Computed values

At the DFT-r2SCAN level, MgCu15Zn4 (P4/mmm) shows a colour CIELAB (L*) of 88, a colour CIELAB (a*) of 2, a colour CIELAB (b*) of 22 and a colour CIELAB (C*) of 22.
At the r²SCAN+rVV10 level, Ba4Pt2Cl (R-3m) shows a colour CIELAB (L*) of 50, a colour CIELAB (a*) of 21, a colour CIELAB (b*) of 5 and a colour CIELAB (C*) of 22.
According to DFT-r2SCAN, CaY2Se3 (Immm, #71) has a colour CIELAB (L*) of 55, a colour CIELAB (a*) of 34, a colour CIELAB (b*) of 41 and a colour CIELAB (C*) of 54.
According to r²SCAN+rVV10, Ba2USe2S2 (I4/mmm, #139) has a colour CIELAB (L*) of 54, a colour CIELAB (a*) of 0.00, a colour CIELAB (b*) of -5 and a colour CIELAB (C*) of 5.
According to DFT-r2SCAN, LaInSnGe (Pmmm, #47) has a colour CIELAB (L*) of 86, a colour CIELAB (a*) of 2, a colour CIELAB (b*) of 4 and a colour CIELAB (C*) of 4.
According to DFT-r2SCAN, Mg4IrPd2 (R-3m, #166) has a colour CIELAB (L*) of 84, a colour CIELAB (a*) of -1, a colour CIELAB (b*) of 6 and a colour CIELAB (C*) of 6.
According to DFT-r2SCAN, Ga12Al6Ge (R-3, #148) has a colour CIELAB (L*) of 92, a colour CIELAB (a*) of 1, a colour CIELAB (b*) of 2 and a colour CIELAB (C*) of 2.
At the DFT-r2SCAN level, MgRhPdGe (F-43m, #216) shows a colour CIELAB (L*) of 67, a colour CIELAB (a*) of 1, a colour CIELAB (b*) of 2 and a colour CIELAB (C*) of 2.
At the DFT-r2SCAN level, ZnAs4 (P21/c) shows a colour CIELAB (L*) of 73, a colour CIELAB (a*) of -1, a colour CIELAB (b*) of 1 and a colour CIELAB (C*) of 1.
According to DFT-r2SCAN, CuAl2-type FeSn2 has a colour CIELAB (L*) of 84, a colour CIELAB (a*) of 1, a colour CIELAB (b*) of -3 and a colour CIELAB (C*) of 3.
At the DFT-r2SCAN level, covellite CuS (P6_3/mmc, #194) shows a colour CIELAB (L*) of 50, a colour CIELAB (a*) of -5, a colour CIELAB (b*) of -17 and a colour CIELAB (C*) of 17.
According to DFT-r2SCAN, Ca2RuGa3 (P6_3/mmc, #194) has a colour CIELAB (L*) of 78, a colour CIELAB (a*) of -1, a colour CIELAB (b*) of -2 and a colour CIELAB (C*) of 2.